DFT results

According to DFT-HSE06, ZnRu4P2 [Pnma, orthorhombic] has a calculated energy gap of 0.00 eV.
At the DFT (LDA) level, BiPtTe [Pmn2_1, orthorhombic] (+2.4% [001] uniaxial strain, lateral dimensions fixed) shows a calculated energy gap of 0.00 eV. Experiment gives unstrained BiPtTe (pyrite type) a band gap of 0 eV (a metal, no gap).